Simulation summary

Ca3N2 (P-3m1)
functional: DFT (r2SCAN)
shear modulus: 28 GPa
Young's modulus: 73 GPa

Ni<sub>6</sub>SbTe<sub>2</sub> (I4mm)
functional: DFT (r2SCAN)
shear modulus: 46.9 GPa
Young's modulus: 125 GPa
Poisson ratio: 0.33
density: 8.88 g/cm³
hydrostatic bulk modulus: 119 GPa
universal anisotropy index: 0.37

B<sub>2</sub>LaRh<sub>2</sub> (I4/mmm)
functional: DFT (r2SCAN)
shear modulus: 78.9 GPa
Young's modulus: 198 GPa
Poisson ratio: 0.25
density: 7.93 g/cm³
hydrostatic bulk modulus: 125 GPa
universal anisotropy index: 1.0

Al<sub>7</sub>Ga<sub>2</sub>V<sub>2</sub> (C2/m)
functional: DFT (r2SCAN)
shear modulus: 59.7 GPa
Young's modulus: 150 GPa
Poisson ratio: 0.26
density: 4.19 g/cm³
hydrostatic bulk modulus: 103 GPa
universal anisotropy index: 0.26